When rhombohedral AlGaIn2O6 (R3) is calculated with SevenNet-0 (machine-learned potential), the cell volume (hexagonal axes) is 331.9 Å³, the number of atoms in the cell is 30 and the volume per atom is 11.06 Å³.

When Zn2HgPI3 (Pm) is calculated with PET-OMAD-S (machine-learned potential), the conventional cell volume (Z = 1) is 222.9 Å³ and the volume per atom is 31.85 Å³.

We ran PBEsol on Na4LiRuO4 (C2) and found that its cell volume V is 268.3 Å³ and its number of atoms in the cell is 20.

When T′-PdLa2O4 is calculated with PBE, the unit cell volume is 211.3 Å³ and the number of atoms in the cell is 14.

When tetragonal Rh2TbB2C (I4/mmm) is calculated with PET-OMat-S (machine-learned potential), the conventional cell volume (Z = 2) is 148.9 Å³.

When monoclinic NbCsS4 (C2/c) is calculated with r2SCAN+rVV10, the conventional cell volume (24 atoms) is 776.9 Å³.

We ran r2SCAN+rVV10 on orthorhombic CuK3O2 (Ibam) and found that its volume of the conventional unit cell (Z = 4) is 462.2 Å³ and its volume per atom is 19.26 Å³.

We ran r2SCAN on rhombohedral Al5Ag12Ca2 (R-3m) and found that its cell volume V (hexagonal axes, Z = 3) is 1065 Å³.

We ran PBEsol on rhombohedral In2Ga3AsBi4 (R3m) and found that its conventional cell volume (hexagonal axes) is 965.5 Å³ and its number of formula units Z is 3.

When hexagonal yttrium disilicide (YSi2) (P6/mmm) is calculated with r2SCAN+D4, the unit-cell volume (3 atoms) is 56.67 Å³.

When Ta5Nb3Pt4 (I4mm) is calculated with PET-OMat-S (machine-learned potential), the cell volume is 419.2 Å³ and the number of atoms in the cell is 24.

When Mg2CuAlS4 (I-42m) is calculated with r2SCAN, the unit cell volume is 326.5 Å³ and the number of formula units Z is 2.